Calculated properties

With DFT-r2SCAN, we obtain for magnesium molybdate [I4₁/a] a volume of the conventional unit cell of 260.5 Å³ and a number of formula units Z of 4.